Computed values

When BeZn2SeTe2 (space group P3m1, trigonal) is calculated with r²SCAN, the cell volume (Z = 1) is 147.6 Å³.

We ran r²SCAN on TlICl4 (space group Cccm, orthorhombic) and found that its cell volume V is 952.1 Å³ and its number of atoms in the cell is 24.

We ran EAM (force field) on Co3PtCu3 (space group R3m, rhombohedral) and found that its unit cell volume (hexagonal axes) is 250.3 Å³ and its number of atoms in the cell is 21.

When PbBe4Hf4Te4 (space group C2/m) is calculated with r²SCAN+rVV10, the cell volume is 550.4 Å³ and the number of formula units Z is 2.

When ordered Ta0.5Nb0.5Mo (space group P2/m, monoclinic) is calculated with r²SCAN, the unit cell volume is 66.69 Å³ and the number of atoms in the cell is 4.

We ran r²SCAN+SOC on Ba2Tl2O5 (space group Ima2) and found that its unit cell volume (36 atoms) is 654.7 Å³.

When Y2IrGe (space group Amm2) is calculated with r²SCAN, the unit-cell volume (Z = 2) is 177.9 Å³.

We ran GGA-PBE on Li2Fe5F12 (space group C2/m) and found that its unit cell volume is 450.3 Å³ and its number of atoms in the cell is 38.

We ran SCAN+rVV10 on Ti3Al2 (space group R-3m) and found that its unit cell volume (hexagonal axes, 15 atoms) is 245.2 Å³ and its volume per atom is 16.35 Å³.

We ran r²SCAN on CuInMo2O8 (space group R-3) and found that its volume of the unit cell (hexagonal axes) is 870.5 Å³ and its number of atoms in the cell is 36.

We ran HSE on ordered Sn0.5Ge2.5N4 (space group F-43m, cubic) and found that its cell volume V (56 atoms) is 580.4 Å³.

When YZrIn4 (space group F-43m, cubic) is calculated with r²SCAN, the cell volume (24 atoms) is 565.4 Å³.

We ran PET-OMat-S (machine-learned potential) on In3GaSb4 (space group P-4m2) and found that its cell volume V is 279.0 Å³ and its number of atoms in the cell is 8.

We ran r²SCAN on FeSi2 (space group C2/m, monoclinic) and found that its cell volume V (12 atoms) is 144.5 Å³.

We ran r²SCAN on VMoB2 (space group Amm2, orthorhombic) and found that its unit cell volume (Z = 2) is 77.20 Å³ and its volume per atom is 9.650 Å³.

We ran SevenNet-0 (machine-learned potential) on SnPbHf2O6 (space group Amm2, orthorhombic) and found that its unit cell volume (20 atoms) is 287.1 Å³ and its volume per atom is 14.36 Å³.

We ran r²SCAN on LaYAgGa (space group F-43m) and found that its cell volume V (Z = 4) is 410.2 Å³.

We ran r²SCAN+rVV10 on Mg2CoAl3O8 (space group R-3m, rhombohedral) and found that its unit cell volume (hexagonal axes, Z = 3) is 393.1 Å³.

We ran rSCAN on B2AsSb (space group R3m, rhombohedral) and found that its unit-cell volume (hexagonal axes) is 190.0 Å³ and its number of atoms in the cell is 12.

We ran PBE+D3(BJ) on Ga2NP (space group Amm2, orthorhombic) and found that its unit cell volume is 130.6 Å³ and its number of atoms in the cell is 8.

When CdHgZn4S6 (space group P3m1, trigonal) is calculated with r²SCAN-L, the volume of the unit cell is 260.5 Å³, the number of atoms in the cell is 12 and the volume per atom is 21.71 Å³.

When NbP (space group P-6m2, hexagonal) is calculated with MACE-MPA-0 (machine-learned potential), the unit cell volume (Z = 1) is 30.99 Å³ and the volume per atom is 15.50 Å³.

We ran r²SCAN on Fe2CoRh (space group P4/mmm) and found that its cell volume is 49.68 Å³ and its number of formula units Z is 1.

We ran r²SCAN on BOBr (space group I4/m, tetragonal) and found that its volume of the conventional unit cell (24 atoms) is 521.0 Å³.

When Be2CdZnSe4 (space group Amm2, orthorhombic) is calculated with r²SCAN, the conventional cell volume is 339.6 Å³ and the number of formula units Z is 2.

We ran r²SCAN on V4W3Al (space group R3m) and found that its conventional cell volume (hexagonal axes) is 348.0 Å³, its number of formula units Z is 3 and its volume per atom is 14.50 Å³.

When B2 BaSe is calculated with PET-OMat-S+D3(BJ) (machine-learned potential), the volume of the unit cell is 62.00 Å³, the number of atoms in the cell is 2 and the volume per atom is 31.00 Å³.

When TaNb3CB3 (space group R3m) is calculated with GGA-PBE, the unit cell volume (hexagonal axes, Z = 3) is 287.1 Å³.

When SnGeS2 (space group R-3m, rhombohedral) is calculated with GGA-PBEsol, the unit-cell volume (hexagonal axes) is 254.4 Å³, the number of formula units Z is 3 and the volume per atom is 21.20 Å³.

We ran PET-MAD-S 1.6 (machine-learned potential) on Rb4SSe (space group R-3m) and found that its volume of the conventional unit cell (hexagonal axes) is 738.0 Å³ and its number of formula units Z is 3.

We ran r²SCAN on La2MnAl3 (space group R-3m, rhombohedral) and found that its volume of the conventional unit cell (hexagonal axes) is 402.3 Å³, its number of formula units Z is 3 and its volume per atom is 22.35 Å³.

We ran LDA on NaZnP (space group P6_3/mmc, hexagonal) and found that its cell volume V (Z = 2) is 112.5 Å³.